DFT results

compound	symmetry	theory	result
rhombohedral GaZn2CuY4	R-3m	r²SCAN	shortest Y–Cu distance 3.02 Å; shortest Y–Zn distance 3.02 Å; shortest Y–Ga distance 3.09 Å
hexagonal Ca5SrBa5	P-6m2	r²SCAN	shortest Ba–Ca distance 3.65 Å; first-neighbor distance r(Ca–Ca) 3.65 Å; shortest Ba–Sr distance 4.27 Å
monoclinic Nb2Y2C3	C2/m	r²SCAN	shortest Nb–C distance 2.14 Å; shortest Y–C distance 2.50 Å
C3H15Cl3MnNO3P	P21	r2SCAN+rVV10	shortest H–O distance 0.98 Å; shortest N–H distance 1.03 Å; shortest H–C distance 1.09 Å; shortest P–O distance 1.51 Å; shortest Mn–O distance 2.13 Å; shortest H–Cl distance 2.15 Å
trigonal ThK2I6	P-31m	r2SCAN+rVV10	shortest Th–I distance 3.08 Å; shortest K–I distance 3.47 Å
TiV2Ga	P42/mmc	r²SCAN	first-neighbor distance r(Ti–Ti) 2.40 Å; first-neighbor distance r(V–V) 2.43 Å; shortest V–Ga distance 2.72 Å
monoclinic U3ScBa4O12	C2/m	r2SCAN+U	shortest U–O distance 2.13 Å; shortest Sc–O distance 2.14 Å; shortest Ba–O distance 2.67 Å
tetragonal AcAg2NaF8	I422	r²SCAN	shortest Ag–F distance 2.10 Å; shortest Na–F distance 2.46 Å; shortest Ac–F distance 2.50 Å